Crystal, Space group, Method, Result
CMg2Ni6, "Fm-3m, no. 225", r2SCAN meta-GGA, unit-cell volume 394.9 Å³; number of formula units Z 4
BiMn2O6Sr, "I4mm, no. 107", r2SCAN meta-GGA, volume of the unit cell (Z = 2) 232.2 Å³
Mo3S8V, "Pm, no. 6", r2SCAN+D3(BJ), volume of the unit cell 213.1 Å³; number of formula units Z 1
Ca7LaN3, "P3m1, no. 156", rev-vdW-DF2, unit cell volume 286.9 Å³; number of atoms in the cell 11
Al2As4BGa, "P-42m, no. 111", DFT (PBE), volume of the unit cell 167.7 Å³; number of formula units Z 1; volume per atom 20.96 Å³
Ba3PuTi2O9, P-3m1, r2SCAN meta-GGA, cell volume 210.9 Å³; number of formula units Z 1; volume per atom 14.06 Å³
BaAlSn, P3m1, r2SCAN meta-GGA, unit cell volume (Z = 1) 97.71 Å³; volume per atom 32.57 Å³
RhTeY, "F-43m, no. 216", r2SCAN+rVV10, unit cell volume (12 atoms) 271.6 Å³
Ni2Pt6GeSi3, Pm, DFT (PBE), unit cell volume 175.6 Å³; number of formula units Z 1
silicon disulfide (SiS2), "Ibam, no. 72", r2SCAN meta-GGA, cell volume 886.8 Å³; number of atoms in the cell 36
SnSiO4, Cmmm, DFT (PBEsol), cell volume 119.5 Å³; number of formula units Z 2
IrLa6O12, "R-3, no. 148", MACE-MPA-0+D3(BJ) (machine-learned potential), "volume of the unit cell (hexagonal axes, 57 atoms) 908.4 Å³"